NaCaAuHgAs2 (P21/m) was studied in r2SCAN meta-GGA, where its unit-cell volume equals 281.4 Å³ and its number of atoms in the cell equals 12.
MgZnHg4Se6 (Cm) was studied in r2SCAN meta-GGA, where its unit-cell volume equals 666.2 Å³, its number of formula units Z equals 2 and its volume per atom equals 27.76 Å³.